Calculated properties

Task: estimate the r²SCAN result for tetragonal inverse Heusler FeGaMn2.
Answer: volume of the conventional unit cell (8 atoms) 103.0 Å³ and volume per atom 12.88 Å³

Q: What does rev-vdW-DF2 give for NbSe8W3 in P-6m2, hexagonal?
A: The unit cell volume (Z = 1) is 250.9 Å³ and the volume per atom is 20.91 Å³.

Task: estimate the HSE result for PdSe2 in Pa-3, cubic.
Answer: conventional cell volume (Z = 4) 239.3 Å³ and volume per atom 19.94 Å³

Q: What does vdW-DF2 give for Ga6Hf2La3Sc in Cmmm, orthorhombic?
A: The conventional cell volume (24 atoms) is 579.4 Å³ and the volume per atom is 24.14 Å³.

Task: estimate the GGA-PBEsol result for Al15La3O37Zr5 in Cc, monoclinic (remark: doubtful: the cell isn't fully relaxed).
Answer: unit cell volume 2650 Å³ and number of formula units Z 4

Q: What does WC give for O2SrZn in P4/mmm, tetragonal?
A: The unit-cell volume (Z = 1) is 54.40 Å³.

Task: estimate the r²SCAN result for YIn3N4 in R3m.
Answer: unit cell volume (hexagonal axes, 72 atoms) 1116 Å³ and volume per atom 15.50 Å³

Task: estimate the r²SCAN result for N2TeZr2 in P-3m1, trigonal.
Answer: conventional cell volume 83.99 Å³, number of formula units Z 1 and volume per atom 16.80 Å³

Q: What does GGA-PBEsol give for Zr4Co5Ag3Sn4 in P-43m?
A: The cell volume is 262.1 Å³ and the number of atoms in the cell is 16.

Q: What does PET-OMat-S (machine-learned potential) give for Nd2O4Pt in Fmmm, orthorhombic?
A: The unit cell volume (Z = 4) is 418.4 Å³ and the volume per atom is 14.94 Å³.

Q: What does HSE give for Ni2Si3Ta in P-4m2, tetragonal?
A: The unit cell volume (Z = 1) is 84.31 Å³ and the volume per atom is 14.05 Å³.

Q: What does GGA-PBEsol give for Co5Ru4 in I4/mmm, tetragonal?
A: The unit cell volume is 207.7 Å³, the number of atoms in the cell is 18 and the volume per atom is 11.54 Å³.

Task: estimate the r²SCAN result for NiPd9Sn2 in P-3m1, trigonal.
Answer: conventional cell volume 185.3 Å³ and number of atoms in the cell 12

Q: What does GGA-PBEsol give for Au3Hf in R-3m, rhombohedral?
A: The unit cell volume (hexagonal axes) is 216.5 Å³ and the number of atoms in the cell is 12.

Q: What does r²SCAN give for CuFeZr2 in P4/mmm, tetragonal?
A: The cell volume V is 67.88 Å³ and the number of formula units Z is 1.

Q: What does r²SCAN give for KTa(BO3)2 in R-3c?
A: The cell volume V (hexagonal axes) is 754.2 Å³ and the number of formula units Z is 6.

Q: What does r2SCAN+rVV10 give for I6In2Zr in P4/mnc, tetragonal?
A: The cell volume is 700.7 Å³ and the number of atoms in the cell is 18.

Q: What does r²SCAN give for N3Sc2Zr in P-3m1, trigonal?
A: The unit cell volume is 69.54 Å³, the number of atoms in the cell is 6 and the volume per atom is 11.59 Å³.

Q: What does r²SCAN give for Pd5ZnSe in P4/mmm?
A: The unit-cell volume (7 atoms) is 109.5 Å³ and the volume per atom is 15.64 Å³.

Task: estimate the r²SCAN result for CaCuN in I4/mmm, tetragonal.
Answer: unit cell volume 386.2 Å³ and number of formula units Z 8

Task: estimate the MACE-MPA-0 (machine-learned potential) result for O7Sn2Ti2 in C2/m, monoclinic.
Answer: volume of the unit cell 334.5 Å³ and number of atoms in the cell 22

Q: What does GGA-PBEsol give for Ca2Co2NSi in Immm, orthorhombic?
A: The cell volume is 194.1 Å³ and the number of atoms in the cell is 12.

Task: estimate the HISS result for NiSn in P6_3/mmc, hexagonal.
Answer: unit cell volume (4 atoms) 66.49 Å³

Task: estimate the r²SCAN result for BaH3NaPd in P6_3/mmc, hexagonal.
Answer: unit cell volume 193.1 Å³ and number of formula units Z 2